Simulation summary

Compound  Symmetry  Theory  Unit cell volume (Z = 2) [Å³]
Sn4Se5  I4/m  MACE-MPA-0 (machine-learned potential)  501.7